First-principles data

crystal, symmetry, functional, ħω_p [eV], rms electron group velocity at EF [×10⁵ m/s], ρλ [×10⁻¹⁶ Ω m²], smallest intraband plasma frequency [eV], maximum plasma energy ħω_p [eV], ρ0λ along the best axis [×10⁻¹⁶ Ω m²]
SmPdSb, P63/mmc, r²SCAN, 1.81, 2.77, 60.9, 1.19, 2.05, 51.7